stannite SnCdCu$_2$Te$_4$
functional: r²SCAN+rVV10
isochoric heat capacity C$_V$ at T = 50 K: 93.6 J/(mol K)
isochoric heat capacity C$_V$ at T = 100 K: 155.2 J/(mol K)
isochoric heat capacity C$_V$ at T = 200 K: 186.4 J/(mol K)
isochoric heat capacity C$_V$ at T = 298 K: 193.6 J/(mol K)
isochoric heat capacity C$_V$ at T = 600 K: 198.4 J/(mol K)
isochoric heat capacity C$_V$ at T = 1000 K: 199.2 J/(mol K)

6H-perovskite Ru$_2$TmBa$_3$O$_9$
functional: r2SCAN meta-GGA
vibrational entropy S$_{vib}$ at T = 50 K: 34 J/(mol K)
vibrational entropy S$_{vib}$ at T = 100 K: 114 J/(mol K)
vibrational entropy S$_{vib}$ at T = 200 K: 258 J/(mol K)
vibrational entropy S$_{vib}$ at T = 298 K: 370 J/(mol K)
vibrational entropy S$_{vib}$ at T = 600 K: 604 J/(mol K)
vibrational entropy S$_{vib}$ at T = 1000 K: 789 J/(mol K)

Ca2Pd6ZnB (space group R-3m)
functional: r2SCAN meta-GGA
E_above_hull: 91 meV per atom
cohesion energy: 4.23 eV per atom
N(E$_F$): 0.27 per eV per atom
unenhanced Sommerfeld coefficient γ: 6.3 mJ/(mol K²)
D$_{calc}$: 7.48 g/cm^3

TlCd$_2$Ca$_3$ (space group Cmmm)
functional: r2SCAN meta-GGA
E_above_hull: 3 meV per atom
cohesion energy: 2.18 eV per atom
N(E$_F$): 0.53 per eV per atom
unenhanced Sommerfeld coefficient γ: 7.56 mJ/(mol K²)
D$_{calc}$: 5.42 g/cm^3
formation enthalpy with spin-orbit coupling: -0.453 eV per atom

Pt$_6$Sc$_2$B (space group R$\bar{3}$m)
functional: r²SCAN, harmonic
r2SCAN first phonon gap ω$_{top}$/ω$_{bottom}$ (no gap = 1): 2.17
r2SCAN zero-point vibrational energy: 32.5 meV per atom
r2SCAN vibrational entropy at 298 K: 330.3 J/(mol K)

Ga$_3$In$_2$Ba$_3$ (space group P6$_3$/mmc)
functional: r2SCAN meta-GGA
E_above_hull: 50 meV per atom
cohesion energy: 2.97 eV per atom
N(E$_F$): 0.40 per eV per atom
unenhanced Sommerfeld coefficient γ: 7.60 mJ/(mol K²)
D$_{calc}$: 5.78 g/cm^3

4H-niobium diselenide (NbSe2) (space group P$\bar{6}$m2)
functional: r²SCAN+rVV10
vibrational entropy S$_{vib}$ at T = 50 K: 8.7 J/(mol K)
vibrational entropy S$_{vib}$ at T = 100 K: 31.2 J/(mol K)
vibrational entropy S$_{vib}$ at T = 200 K: 71.1 J/(mol K)
vibrational entropy S$_{vib}$ at T = 298 K: 98.4 J/(mol K)
vibrational entropy S$_{vib}$ at T = 600 K: 148.8 J/(mol K)
vibrational entropy S$_{vib}$ at T = 1000 K: 186.6 J/(mol K)
measured: NbSe2 (P63/mmc): standard entropy = 103.5 J/(mol K) (298.15 K)

amorphous 46.9HfO$_2$·29.6ZrO$_2$·13Ta$_2$O$_5$·10.5Nb$_2$O$_5$
functional: r²SCAN+rVV10
remark: a learned potential made the glass
vibrational entropy (300 K): 2.36 k_B per atom
ZPVE: 69.8 meV per atom

Al$_4$Cu$_2$Fe (space group R$\bar{3}$m), (0001) surface plane, 13.2-Å-thick slab
functional: PBEsol+DMFT
Sommerfeld constant: 15.484 mJ/(mol K²)

D022 niobium trialuminide (NbAl3), -2.4% biaxial strain parallel to (110)
functional: PBEsol+DMFT
Sommerfeld constant: 1.496 mJ/(mol K²)

VCu$_2$Te$_3$Se (space group Cm)
functional: PBEsol+DMFT
Sommerfeld constant: 14.315 mJ/(mol K²)

a-(In$_2$O$_3$)$_{0.667}$(SnO$_2$)$_{0.333}$
functional: r²SCAN+rVV10
remark: a learned potential made the glass
vibrational entropy (300 K): 2.66 k_B per atom
ZPVE: 61.7 meV per atom